At the r2SCAN level, Na<sub>2</sub>CuP (Cmcm) shows a lattice vibrational entropy at 50 K of 12.0 J/(mol K), a lattice vibrational entropy at 100 K of 43.6 J/(mol K), a lattice vibrational entropy at 200 K of 96.0 J/(mol K), a lattice vibrational entropy at 298 K of 132.0 J/(mol K), a lattice vibrational entropy at 600 K of 199.6 J/(mol K) and a lattice vibrational entropy at 1000 K of 250.0 J/(mol K).